First-principles data

Al2O3-ZnO-P2O5-B2O3 glass (molar ratio 25.6:40:18.4:16); r²SCAN+rVV10 (remark: a learned potential made the glass); high-frequency dielectric constant: 2.59; static dielectric constant: 6.63
ZrO2-ZnO-HfO2-Ta2O5 glass (molar ratio 48.4:31.6:14.7:5.3); r²SCAN+rVV10 (remark: a learned potential made the glass); high-frequency dielectric constant: 4.50; static dielectric constant: 21.6
Zr0.86Hf0.14O2 glass; r²SCAN+rVV10 (remark: a learned potential made the glass); high-frequency dielectric constant: 4.74; static dielectric constant: 23.3
HfO2-SiO2-ZrO2 glass (27 mol% SiO2 and 19 mol% ZrO2, balance HfO2); r²SCAN+rVV10 (remark: a learned potential made the glass); high-frequency dielectric constant: 3.76; static dielectric constant: 15.1
Hf0.54Y0.38Al0.08O1.31N0.31 glass; r²SCAN+rVV10 (remark: a learned potential made the glass); high-frequency dielectric constant: 4.56; static dielectric constant: 19.8
amorphous Si81Y13La6 oxide; r²SCAN+rVV10 (remark: a learned potential made the glass); high-frequency dielectric constant: 2.49; static dielectric constant: 5.98
amorphous Ge43Si24Se33; r²SCAN+rVV10 (remark: a learned potential made the glass); high-frequency dielectric constant: 13.9; static dielectric constant: 18.6
Al2O3-B2O3 glass (45 mol% B2O3, balance Al2O3); r²SCAN+rVV10 (remark: a learned potential made the glass); high-frequency dielectric constant: 2.58; static dielectric constant: 6.83
HfO2-Al2O3-ZrO2-SiO2 glass (molar ratio 66.7:11.1:15.6:6.7); r²SCAN+rVV10 (remark: a learned potential made the glass); high-frequency dielectric constant: 4.04; static dielectric constant: 17.2
BaO-ZrO2-TeO2 glass (molar ratio 34:8:58); r²SCAN+rVV10 (remark: a learned potential made the glass); high-frequency dielectric constant: 3.73; static dielectric constant: 16.6
Al0.7Hf0.13Si0.09La0.08O1.45N0.11 glass; r²SCAN+rVV10 (remark: a learned potential made the glass); high-frequency dielectric constant: 3.22; static dielectric constant: 10.7
Ta2O5-Y2O3-ZrO2 glass (molar ratio 75.5:13.2:11.3); r²SCAN+rVV10 (remark: a learned potential made the glass); high-frequency dielectric constant: 4.12; static dielectric constant: 18.3